Ag1 O8 P2 Ru1 in C2/m, at 600 K by r²SCAN => phononic part of the thermal conductivity for heat flow along the crystallographic a axis 1.5 W m⁻¹ K⁻¹, κ_L along b 2.4 W m⁻¹ K⁻¹, κ_lat (c axis) 1.1 W m⁻¹ K⁻¹
AuSc3O6 in P-1, at 600 K by r²SCAN => phononic part of the thermal conductivity for heat flow along the crystallographic a axis 4.6 W m⁻¹ K⁻¹, κ_L along b 4.2 W m⁻¹ K⁻¹, κ_lat (c axis) 3.1 W m⁻¹ K⁻¹
As1 Be1 P1 Sn1 in I212121, at 600 K by r²SCAN => κ_lat 11 W m⁻¹ K⁻¹, isotopically pure lattice thermal conductivity 11 W m⁻¹ K⁻¹, lattice thermal conductivity at a grain size of 100 nm 4.7 W m⁻¹ K⁻¹, thermal diffusivity due to phonons 5.8 mm²/s, volumetric specific heat at constant volume 1.88 MJ/(m³ K), heat-capacity-weighted anharmonic phonon linewidth as a percentage of frequency 1.0
Co1 Cr1 O6 Sb1 in P42nm, at 600 K by r2SCAN+U => phononic part of the thermal conductivity for heat flow along the crystallographic a axis 8.9 W m⁻¹ K⁻¹, κ_L along b 8.9 W m⁻¹ K⁻¹, κ_lat (c axis) 10 W m⁻¹ K⁻¹
F10 Fr1 Y3 in Fm-3m, at 600 K by r²SCAN => κ_lat 1.7 W m⁻¹ K⁻¹, isotopically pure lattice thermal conductivity 1.7 W m⁻¹ K⁻¹, lattice thermal conductivity at a grain size of 100 nm 1.5 W m⁻¹ K⁻¹, thermal diffusivity due to phonons 0.61 mm²/s, volumetric specific heat at constant volume 2.78 MJ/(m³ K), heat-capacity-weighted anharmonic phonon linewidth as a percentage of frequency 5.4
Ba2 N2 Zn1 in I4/mmm, at 300 K by r²SCAN => phononic part of the thermal conductivity for heat flow along the crystallographic a axis 2.6 W m⁻¹ K⁻¹, κ_L along b 2.6 W m⁻¹ K⁻¹, κ_lat (c axis) 3.2 W m⁻¹ K⁻¹
Zn2GeO4 in P4122, at 300 K by r²SCAN => κ_lat 11 W m⁻¹ K⁻¹, isotopically pure lattice thermal conductivity 11 W m⁻¹ K⁻¹, lattice thermal conductivity at a grain size of 100 nm 5.0 W m⁻¹ K⁻¹, thermal diffusivity due to phonons 3.7 mm²/s, volumetric specific heat at constant volume 3.02 MJ/(m³ K), heat-capacity-weighted anharmonic phonon linewidth as a percentage of frequency 2.1
As3 Cs1 O8 in C2/c, at 300 K by r²SCAN => κ_lat 2.8 W m⁻¹ K⁻¹, isotopically pure lattice thermal conductivity 2.8 W m⁻¹ K⁻¹, lattice thermal conductivity at a grain size of 100 nm 2.3 W m⁻¹ K⁻¹, thermal diffusivity due to phonons 1.4 mm²/s, volumetric specific heat at constant volume 1.98 MJ/(m³ K), heat-capacity-weighted anharmonic phonon linewidth as a percentage of frequency 1.8
Cu2 Gd1 O4 in C2/c, at 600 K by r²SCAN => κ_lat 6.7 W m⁻¹ K⁻¹, isotopically pure lattice thermal conductivity 6.7 W m⁻¹ K⁻¹, lattice thermal conductivity at a grain size of 100 nm 4.6 W m⁻¹ K⁻¹, thermal diffusivity due to phonons 1.9 mm²/s, volumetric specific heat at constant volume 3.48 MJ/(m³ K), heat-capacity-weighted anharmonic phonon linewidth as a percentage of frequency 2.2
Ba2 P2 Zn1 in Ibam, at 300 K by r2SCAN+rVV10 => phononic part of the thermal conductivity for heat flow along the crystallographic a axis 2.2 W m⁻¹ K⁻¹, κ_L along b 1.7 W m⁻¹ K⁻¹, κ_lat (c axis) 2.6 W m⁻¹ K⁻¹
Mg4 Mn1 Te5 in I-4, at 300 K by r2SCAN+rVV10 => κ_lat 11 W m⁻¹ K⁻¹, isotopically pure lattice thermal conductivity 12 W m⁻¹ K⁻¹, lattice thermal conductivity at a grain size of 100 nm 4.4 W m⁻¹ K⁻¹, thermal diffusivity due to phonons 9.4 mm²/s, volumetric specific heat at constant volume 1.19 MJ/(m³ K), heat-capacity-weighted anharmonic phonon linewidth as a percentage of frequency 1.0
Ca2HoTaO6 in P21/c, at 300 K by r²SCAN => κ_lat 3.1 W m⁻¹ K⁻¹, isotopically pure lattice thermal conductivity 3.1 W m⁻¹ K⁻¹, lattice thermal conductivity at a grain size of 100 nm 2.4 W m⁻¹ K⁻¹, thermal diffusivity due to phonons 1.2 mm²/s, volumetric specific heat at constant volume 2.56 MJ/(m³ K), heat-capacity-weighted anharmonic phonon linewidth as a percentage of frequency 3.2
BaGe2P2 in P42mc, at 600 K by r²SCAN => phononic part of the thermal conductivity for heat flow along the crystallographic a axis 1.1 W m⁻¹ K⁻¹, κ_L along b 1.1 W m⁻¹ K⁻¹, κ_lat (c axis) 1.1 W m⁻¹ K⁻¹
T2-MgAl2C2 in P-3m1, at 300 K by r²SCAN => phononic part of the thermal conductivity for heat flow along the crystallographic a axis 22 W m⁻¹ K⁻¹, κ_L along b 22 W m⁻¹ K⁻¹, κ_lat (c axis) 14 W m⁻¹ K⁻¹
In2 Mn1 O4 in Fd-3m, at 300 K by r2SCAN+U => κ_lat 20 W m⁻¹ K⁻¹, isotopically pure lattice thermal conductivity 20 W m⁻¹ K⁻¹, lattice thermal conductivity at a grain size of 100 nm 7.7 W m⁻¹ K⁻¹, thermal diffusivity due to phonons 7.9 mm²/s, volumetric specific heat at constant volume 2.53 MJ/(m³ K), heat-capacity-weighted anharmonic phonon linewidth as a percentage of frequency 1.4
Bi2 I1 O4 Pr1 in P4/mmm, at 300 K by r²SCAN => κ_lat 5.1 W m⁻¹ K⁻¹, isotopically pure lattice thermal conductivity 5.1 W m⁻¹ K⁻¹, lattice thermal conductivity at a grain size of 100 nm 3.9 W m⁻¹ K⁻¹, thermal diffusivity due to phonons 2.8 mm²/s, volumetric specific heat at constant volume 1.86 MJ/(m³ K), heat-capacity-weighted anharmonic phonon linewidth as a percentage of frequency 3.3
defect chalcopyrite HgAl2S4, at 600 K by r²SCAN => κ_lat 1.2 W m⁻¹ K⁻¹, isotopically pure lattice thermal conductivity 1.2 W m⁻¹ K⁻¹, lattice thermal conductivity at a grain size of 100 nm 0.93 W m⁻¹ K⁻¹, thermal diffusivity due to phonons 0.68 mm²/s, volumetric specific heat at constant volume 1.75 MJ/(m³ K), heat-capacity-weighted anharmonic phonon linewidth as a percentage of frequency 5.1
In2Se3 in I41md, at 300 K by r2SCAN+rVV10 => κ_lat 0.98 W m⁻¹ K⁻¹, isotopically pure lattice thermal conductivity 0.98 W m⁻¹ K⁻¹, lattice thermal conductivity at a grain size of 100 nm 0.70 W m⁻¹ K⁻¹, thermal diffusivity due to phonons 0.82 mm²/s, volumetric specific heat at constant volume 1.19 MJ/(m³ K), heat-capacity-weighted anharmonic phonon linewidth as a percentage of frequency 3.2 [experiment: In2Se3 (α): thermal conductivity = 1.05 W/(m K) (300 K)]
Be2 Mg1 Se3 in Cc, at 300 K by r²SCAN => phononic part of the thermal conductivity for heat flow along the crystallographic a axis 20 W m⁻¹ K⁻¹, κ_L along b 19 W m⁻¹ K⁻¹, κ_lat (c axis) 19 W m⁻¹ K⁻¹
F6 Fe1 V1 in R-3, at 600 K by r2SCAN+U => κ_lat 4.0 W m⁻¹ K⁻¹, isotopically pure lattice thermal conductivity 4.0 W m⁻¹ K⁻¹, lattice thermal conductivity at a grain size of 100 nm 3.5 W m⁻¹ K⁻¹, thermal diffusivity due to phonons 1.3 mm²/s, volumetric specific heat at constant volume 3.15 MJ/(m³ K), heat-capacity-weighted anharmonic phonon linewidth as a percentage of frequency 5.6
Ge1 Ir1 Se1 in P21, at 600 K by r²SCAN => phononic part of the thermal conductivity for heat flow along the crystallographic a axis 8.2 W m⁻¹ K⁻¹, κ_L along b 8.8 W m⁻¹ K⁻¹, κ_lat (c axis) 8.8 W m⁻¹ K⁻¹
O5 Si1 Zn2 in Imm2, at 300 K by r²SCAN => phononic part of the thermal conductivity for heat flow along the crystallographic a axis 3.5 W m⁻¹ K⁻¹, κ_L along b 4.2 W m⁻¹ K⁻¹, κ_lat (c axis) 4.2 W m⁻¹ K⁻¹
Ba6 O18 Sc2 W3 in R-3m, at 600 K by r²SCAN => κ_lat 2.0 W m⁻¹ K⁻¹, isotopically pure lattice thermal conductivity 2.0 W m⁻¹ K⁻¹, lattice thermal conductivity at a grain size of 100 nm 1.8 W m⁻¹ K⁻¹, thermal diffusivity due to phonons 0.72 mm²/s, volumetric specific heat at constant volume 2.76 MJ/(m³ K), heat-capacity-weighted anharmonic phonon linewidth as a percentage of frequency 5.0